{"compound": "C19H17NS2", "space_group": "P-1", "method": "r2SCAN+rVV10", "energy separation ΔE to the next valence band [eV]": 0.01}
{"compound": "Al40Ba21", "space_group": "P31m", "system": "Al–Ba antisite pair, charge: 0", "method": "r²SCAN", "formation energy of a close antisite pair [eV]": 1.52}
{"compound": "ZrFeBC", "space_group": "P4/nmm", "method": "r²SCAN", "average Bader charge of Zr [e]": 2.02, "average Bader charge of Fe [e]": 0.12, "average Bader charge of B [e]": 0.10, "average Bader charge of C [e]": -2.24}
{"compound": "SbSeO", "space_group": "C2", "system": "sheet, 4 layers", "method": "MACE-MPA-0+D3(BJ) (machine-learned potential)", "remark": "doubtful", "energy of cleavage [J/m²]": 0.6}
{"compound": "Ag2Pd2Sr7", "space_group": "Imm2", "method": "r²SCAN", "average Bader charge of Sr [e]": 1.16, "average Bader charge of Pd [e]": -2.26, "average Bader charge of Ag [e]": -1.78}
{"compound": "silver subfluoride (Ag2F)", "space_group": "P-3m1", "method": "r²SCAN", "elastic tensor component C11 [GPa]": 114, "elastic tensor component C12 [GPa]": 67.1, "elastic tensor component C13 [GPa]": 85.1, "elastic tensor component C33 [GPa]": 215, "elastic tensor component C44 [GPa]": 17.2, "elastic tensor component C14 [GPa]": -8.4}
{"compound": "BeZnSi2As4", "space_group": "I-4", "system": "Si vacancy, site 2b at 0 0 0.5", "method": "r2SCAN with HSE06 band edges", "remark": "further charges may be stable", "double donor level (+2/+1) above E_v [eV]": 0.10, "double donor level (+2/+1) below E_c [eV]": 1.66, "donor level (+1/0) above E_v [eV]": 0.30, "donor level (+1/0) below E_c [eV]": 1.46, "transition level (0/-2) above E_v [eV]": 1.29, "transition level (0/-2) below E_c [eV]": 0.47}
{"compound": "SnZn3Ag4Sr2", "space_group": "P-4m2", "method": "r²SCAN", "incompressibility [GPa]": 59}